Crystal & Space group & Functional & Remark & Result \\
\hline
Mn2Ag5Ga & P2/m, #10 & DFT-r2SCAN & - & total magnetic moment per formula unit 0.00 μB \\
CsRb2Bi2Nb3O12 & R-3m & DFT-r2SCAN & - & net moment per formula unit 0.00 μB \\
MnFe3Co2Pt4 & Pmm2 & DFT-HSE06 & another spin order may be lower & magnetic moment 19.86 μB per formula unit \\
In2S & P-3m1 & r2SCAN+rVV10 & - & total spin moment per formula unit 0.00 μB \\